Calculated properties

Within r²SCAN, USiS (P4/nmm) is found to have a volume of the conventional unit cell (6 atoms) of 121.7 Å³.
Within r2SCAN+rVV10, Bi2S5 (C2) is found to have a unit cell volume (14 atoms) of 349.6 Å³.